r2SCAN gives Co25Ni4 in I-43m a dNN(Co–Co) of 2.22 angstrom and a closest Co–Ni contact distance of 2.46 angstrom. r²SCAN+rVV10 gives Ba4CeS6 in #167 a closest Ce–S contact distance of 2.72 angstrom and a closest Ba–S contact distance of 3.12 angstrom. r²SCAN+rVV10 predicts that C14H12Br2S3 in #18 has a closest C–H contact distance of 1.08 angstrom, a dNN(C–C) of 1.39 angstrom, a closest C–S contact distance of 1.84 angstrom, a closest C–Br contact distance of 1.91 angstrom and a dNN(S–S) of 2.04 angstrom. r²SCAN+rVV10 predicts that C12H30CdI10N6O6 in #2 has a closest N–H contact distance of 1.01 angstrom, a closest H–C contact distance of 1.09 angstrom, a closest C–O contact distance of 1.26 angstrom, a closest Cd–O contact distance of 2.27 angstrom and a dNN(I–I) of 2.78 angstrom. r²SCAN+rVV10 predicts that Mg(H2PO4)2·4H2O in P-1 has a closest H–O contact distance of 0.96 angstrom, a closest P–O contact distance of 1.50 angstrom and a closest Mg–O contact distance of 2.03 angstrom. r2SCAN predicts that Ti3Zn2Ga in #123 has a closest Ti–Zn contact distance of 2.78 angstrom and a dNN(Ga–Ga) of 2.80 angstrom. r2SCAN predicts that Ta4Nb3Cr in #123 has a closest Ta–Cr contact distance of 2.73 angstrom and a closest Ta–Nb contact distance of 2.83 angstrom. r2SCAN predicts that GdGa in Cmcm has a dNN(Ga–Ga) of 2.58 angstrom and a closest Gd–Ga contact distance of 3.08 angstrom. r2SCAN predicts that Ti5RhPt2 in #115 has a dNN(Ti–Ti) of 2.47 angstrom, a closest Ti–Rh contact distance of 2.49 angstrom and a closest Ti–Pt contact distance of 2.73 angstrom. r²SCAN+rVV10 predicts that Tl2CaCeSe4 in #10 has a closest Ce–Se contact distance of 2.82 angstrom, a closest Ca–Se contact distance of 2.95 angstrom and a closest Tl–Se contact distance of 3.23 angstrom. r2SCAN predicts that Cu2In3Ga in P-4m2 has a closest Cu–Ga contact distance of 2.63 angstrom and a closest Cu–In contact distance of 2.63 angstrom. r2SCAN predicts that Na3Hg2 in #136 has a dNN(Hg–Hg) of 2.98 angstrom, a closest Na–Hg contact distance of 3.07 angstrom and a dNN(Na–Na) of 3.13 angstrom. r2SCAN gives YZrRh2 in P4/mmm a closest Y–Rh contact distance of 2.90 angstrom and a closest Zr–Rh contact distance of 2.90 angstrom. r2SCAN predicts that CuPd3Te6 in #146 has a closest Cu–Te contact distance of 2.66 angstrom and a closest Pd–Te contact distance of 2.71 angstrom. r2SCAN gives Ag2CuHF6 in #31 a closest H–F contact distance of 1.01 angstrom, a closest Cu–F contact distance of 1.86 angstrom and a closest Ag–F contact distance of 2.21 angstrom. r²SCAN+rVV10 gives PuBrCl2 in #9 a closest Pu–Cl contact distance of 2.70 angstrom and a closest Pu–Br contact distance of 2.88 angstrom.